Task: estimate the DFT-PBEsol result for W3Pt2Si4 [C2/m].
Answer: unit cell volume 257.3 Å³, number of atoms in the cell 18 and volume per atom 14.29 Å³